First-principles data

formula; symmetry; case; functional; remark; result
C10H6B2F4N4; C2/m; at 6 GPa; r²SCAN+rVV10; -; directionally averaged hole effective mass (harmonic mean) 4.269 m₀
Li3AgBr3I; Cm; -; DFT-HSE06; doubtful; directionally averaged hole effective mass (harmonic mean) 1.694 m₀
anti-Ruddlesden–Popper Ca4As2O; I4/mmm; -0.75% biaxial strain in the (100) plane; DFT-r2SCAN; -; "directionally averaged hole effective mass (harmonic mean) 0.401 m₀; strain energy per atom 1.333 meV per atom; average in-plane normal stress (+ tensile, − compressive) -1.158 GPa"
MgHgS2; R3m; -; LMBJ; -; directionally averaged hole effective mass (harmonic mean) 0.511 m₀